First-principles data

With r²SCAN+rVV10 shifted to the HSE06 gap, we obtain for RbPbScBr<sub>6</sub> (space group P-31c, no. 163) a refractive index at 589 nm (across c) of 1.97 and a refractive index at 589 nm (along c) of 1.89.